Computed values

Ti2AlN (space group P63/mmc) by r2SCAN → plasma frequency 3.96 eV, rms Fermi velocity 4.15 ×10⁵ m/s, resistivity times mean free path 13.7 ×10⁻¹⁶ Ω m², lowest plasma frequency 3.54 eV, highest plasma frequency 4.15 eV, resistivity times mean free path along best axis 13.5 ×10⁻¹⁶ Ω m²
monoclinic VNiTe₄ (space group C2/m) by r²SCAN+rVV10 → plasma frequency 2.67 eV, rms Fermi velocity 4.26 ×10⁵ m/s, resistivity times mean free path 31.5 ×10⁻¹⁶ Ω m², lowest plasma frequency 1.90 eV, highest plasma frequency 3.29 eV, resistivity times mean free path along best axis 20.7 ×10⁻¹⁶ Ω m²
orthorhombic GaCa₂N (space group Cmcm) by r2SCAN → plasma frequency 2.66 eV, rms Fermi velocity 4.14 ×10⁵ m/s, resistivity times mean free path 32.5 ×10⁻¹⁶ Ω m², lowest plasma frequency 1.06 eV, highest plasma frequency 3.53 eV, resistivity times mean free path along best axis 21.0 ×10⁻¹⁶ Ω m²
rhombohedral Ga₄NiCo₂Y (space group R3̄m) by r2SCAN → plasma frequency 3.15 eV, rms Fermi velocity 4.00 ×10⁵ m/s, resistivity times mean free path 21.3 ×10⁻¹⁶ Ω m², lowest plasma frequency 1.89 eV, highest plasma frequency 3.62 eV, resistivity times mean free path along best axis 16.5 ×10⁻¹⁶ Ω m²
Ni6Pd2N (space group Fm-3m) by r2SCAN → plasma frequency 2.95 eV, rms Fermi velocity 1.66 ×10⁵ m/s, resistivity times mean free path 10.4 ×10⁻¹⁶ Ω m², spin polarisation of current -35 %
cubic Fe₄MgCu₃O₁₂ (space group Im3̄) by r²SCAN+U → plasma frequency 1.01 eV, rms Fermi velocity 2.22 ×10⁵ m/s, resistivity times mean free path 109 ×10⁻¹⁶ Ω m², spin polarisation of current 100 %
trigonal Mn₈Mo₃Nb (space group P3m1) by r2SCAN → plasma frequency 1.38 eV, rms Fermi velocity 1.42 ×10⁵ m/s, resistivity times mean free path 39.6 ×10⁻¹⁶ Ω m², lowest plasma frequency 1.17 eV, highest plasma frequency 1.74 eV, resistivity times mean free path along best axis 26.0 ×10⁻¹⁶ Ω m²
monoclinic InRh₂Te (space group P2₁/c) by r2SCAN → plasma frequency 2.54 eV, rms Fermi velocity 4.10 ×10⁵ m/s, resistivity times mean free path 33.4 ×10⁻¹⁶ Ω m², lowest plasma frequency 1.93 eV, highest plasma frequency 3.29 eV, resistivity times mean free path along best axis 21.3 ×10⁻¹⁶ Ω m²
orthorhombic In₆Pd₅ (space group Immm) by r2SCAN → plasma frequency 5.47 eV, rms Fermi velocity 8.47 ×10⁵ m/s, resistivity times mean free path 14.4 ×10⁻¹⁶ Ω m², lowest plasma frequency 4.68 eV, highest plasma frequency 5.94 eV, resistivity times mean free path along best axis 12.4 ×10⁻¹⁶ Ω m²
rhombohedral Pd₂V₂C (space group R3̄m) by r2SCAN → plasma frequency 4.75 eV, rms Fermi velocity 3.22 ×10⁵ m/s, resistivity times mean free path 8.15 ×10⁻¹⁶ Ω m², lowest plasma frequency 2.86 eV, highest plasma frequency 5.46 eV, resistivity times mean free path along best axis 6.44 ×10⁻¹⁶ Ω m²
orthorhombic FeW₃B₄ (space group Pmm2) by r2SCAN → plasma frequency 3.01 eV, rms Fermi velocity 3.76 ×10⁵ m/s, resistivity times mean free path 22.0 ×10⁻¹⁶ Ω m², lowest plasma frequency 2.64 eV, highest plasma frequency 3.24 eV, resistivity times mean free path along best axis 19.4 ×10⁻¹⁶ Ω m²
tetragonal NbTi₅Sb₂ (space group P4̄m2) by r2SCAN → plasma frequency 2.43 eV, rms Fermi velocity 2.60 ×10⁵ m/s, resistivity times mean free path 23.1 ×10⁻¹⁶ Ω m², lowest plasma frequency 2.40 eV, highest plasma frequency 2.44 eV, resistivity times mean free path along best axis 22.2 ×10⁻¹⁶ Ω m²
cubic Mn₄La₃BaO₁₂ (space group Im3̄m) by r²SCAN+U → plasma frequency 3.29 eV, rms Fermi velocity 8.03 ×10⁵ m/s, resistivity times mean free path 37.0 ×10⁻¹⁶ Ω m², spin polarisation of current 100 %
tetragonal InPd₉Zr₂ (space group P4/mmm) by r2SCAN → plasma frequency 3.05 eV, rms Fermi velocity 5.18 ×10⁵ m/s, resistivity times mean free path 29.6 ×10⁻¹⁶ Ω m², lowest plasma frequency 2.79 eV, highest plasma frequency 3.17 eV, resistivity times mean free path along best axis 26.7 ×10⁻¹⁶ Ω m²
monoclinic In₅Se (space group C2/m) by r2SCAN → plasma frequency 5.19 eV, rms Fermi velocity 9.11 ×10⁵ m/s, resistivity times mean free path 17.7 ×10⁻¹⁶ Ω m², lowest plasma frequency 4.40 eV, highest plasma frequency 5.93 eV, resistivity times mean free path along best axis 14.3 ×10⁻¹⁶ Ω m²
Ba3Mg9Ag2 (space group Immm) by r2SCAN → plasma frequency 3.13 eV, rms Fermi velocity 4.17 ×10⁵ m/s, resistivity times mean free path 23.8 ×10⁻¹⁶ Ω m², lowest plasma frequency 2.77 eV, highest plasma frequency 3.55 eV, resistivity times mean free path along best axis 19.9 ×10⁻¹⁶ Ω m²
tetragonal NiNdSb₂ (space group P4/nmm) by r2SCAN → plasma frequency 3.73 eV, rms Fermi velocity 4.69 ×10⁵ m/s, resistivity times mean free path 18.4 ×10⁻¹⁶ Ω m², lowest plasma frequency 2.22 eV, highest plasma frequency 4.29 eV, resistivity times mean free path along best axis 14.4 ×10⁻¹⁶ Ω m²
monoclinic AuIrLa₄ (space group P2₁/m) by r2SCAN → plasma frequency 2.80 eV, rms Fermi velocity 2.87 ×10⁵ m/s, resistivity times mean free path 19.7 ×10⁻¹⁶ Ω m², lowest plasma frequency 2.54 eV, highest plasma frequency 3.10 eV, resistivity times mean free path along best axis 16.4 ×10⁻¹⁶ Ω m²
orthorhombic Ga₂ZnAgMg (space group Cmcm) by r2SCAN → plasma frequency 6.67 eV, rms Fermi velocity 10.4 ×10⁵ m/s, resistivity times mean free path 12.4 ×10⁻¹⁶ Ω m², lowest plasma frequency 5.58 eV, highest plasma frequency 7.55 eV, resistivity times mean free path along best axis 10.3 ×10⁻¹⁶ Ω m²
Ba4Pd3 (space group I-43d) by r2SCAN → plasma frequency 1.91 eV, rms Fermi velocity 3.69 ×10⁵ m/s, resistivity times mean free path 54.6 ×10⁻¹⁶ Ω m²
Ce2Mn2C3 (space group C2/m) by r2SCAN → plasma frequency 0.96 eV, rms Fermi velocity 1.02 ×10⁵ m/s, resistivity times mean free path 59.6 ×10⁻¹⁶ Ω m², lowest plasma frequency 0.81 eV, highest plasma frequency 1.04 eV, resistivity times mean free path along best axis 52.6 ×10⁻¹⁶ Ω m²
monoclinic BiRhSb (space group P2₁/c) by r2SCAN → plasma frequency 1.34 eV, rms Fermi velocity 3.49 ×10⁵ m/s, resistivity times mean free path 103 ×10⁻¹⁶ Ω m², lowest plasma frequency 1.13 eV, highest plasma frequency 1.47 eV, resistivity times mean free path along best axis 92.4 ×10⁻¹⁶ Ω m²
tetragonal ordered Co₃Ge₀.₅Si₀.₅ (space group P4/mmm) by r2SCAN → plasma frequency 5.69 eV, rms Fermi velocity 4.88 ×10⁵ m/s, resistivity times mean free path 9.33 ×10⁻¹⁶ Ω m², lowest plasma frequency 5.67 eV, highest plasma frequency 5.72 eV, resistivity times mean free path along best axis 8.89 ×10⁻¹⁶ Ω m²
monoclinic Bi₂Pt₂Sr (space group P2₁/m) by r²SCAN+rVV10 → plasma frequency 3.42 eV, rms Fermi velocity 5.18 ×10⁵ m/s, resistivity times mean free path 23.3 ×10⁻¹⁶ Ω m², lowest plasma frequency 2.45 eV, highest plasma frequency 3.99 eV, resistivity times mean free path along best axis 18.1 ×10⁻¹⁶ Ω m²
monoclinic Ga₂Pt₂Pd₃ (space group C2/m) by r2SCAN → plasma frequency 5.47 eV, rms Fermi velocity 6.18 ×10⁵ m/s, resistivity times mean free path 11.1 ×10⁻¹⁶ Ω m², lowest plasma frequency 5.09 eV, highest plasma frequency 6.03 eV, resistivity times mean free path along best axis 9.68 ×10⁻¹⁶ Ω m²
triclinic W₅Nb₂Ta₄ (space group P1̄) by r2SCAN → plasma frequency 6.26 eV, rms Fermi velocity 5.53 ×10⁵ m/s, resistivity times mean free path 8.00 ×10⁻¹⁶ Ω m², lowest plasma frequency 5.85 eV, highest plasma frequency 6.61 eV, resistivity times mean free path along best axis 7.03 ×10⁻¹⁶ Ω m²
orthorhombic Au₂Pd₂Sr₅ (space group Cmce) by r2SCAN → plasma frequency 2.35 eV, rms Fermi velocity 3.56 ×10⁵ m/s, resistivity times mean free path 34.4 ×10⁻¹⁶ Ω m², lowest plasma frequency 2.30 eV, highest plasma frequency 2.38 eV, resistivity times mean free path along best axis 33.1 ×10⁻¹⁶ Ω m²
orthorhombic PtNiY₂ (space group Amm2) by r2SCAN → plasma frequency 4.48 eV, rms Fermi velocity 4.73 ×10⁵ m/s, resistivity times mean free path 12.4 ×10⁻¹⁶ Ω m², lowest plasma frequency 3.42 eV, highest plasma frequency 5.26 eV, resistivity times mean free path along best axis 9.42 ×10⁻¹⁶ Ω m²
monoclinic ZnPtSr₂N (space group P2₁/m) by r2SCAN → plasma frequency 3.15 eV, rms Fermi velocity 4.85 ×10⁵ m/s, resistivity times mean free path 28.2 ×10⁻¹⁶ Ω m², lowest plasma frequency 1.42 eV, highest plasma frequency 4.85 eV, resistivity times mean free path along best axis 15.0 ×10⁻¹⁶ Ω m²
orthorhombic AlCo₂Y (space group Pmma) by r2SCAN → plasma frequency 3.17 eV, rms Fermi velocity 3.21 ×10⁵ m/s, resistivity times mean free path 18.0 ×10⁻¹⁶ Ω m², lowest plasma frequency 2.31 eV, highest plasma frequency 3.71 eV, resistivity times mean free path along best axis 13.7 ×10⁻¹⁶ Ω m²
hexagonal Al₃Au₂PdHf₃ (space group P6̄2m) by r2SCAN → plasma frequency 2.96 eV, rms Fermi velocity 4.66 ×10⁵ m/s, resistivity times mean free path 27.4 ×10⁻¹⁶ Ω m², lowest plasma frequency 2.54 eV, highest plasma frequency 3.65 eV, resistivity times mean free path along best axis 19.3 ×10⁻¹⁶ Ω m²
Fe8Si (space group I4/mmm) by r2SCAN → plasma frequency 5.03 eV, rms Fermi velocity 4.42 ×10⁵ m/s, resistivity times mean free path 10.2 ×10⁻¹⁶ Ω m², lowest plasma frequency 5.01 eV, highest plasma frequency 5.08 eV, resistivity times mean free path along best axis 9.34 ×10⁻¹⁶ Ω m²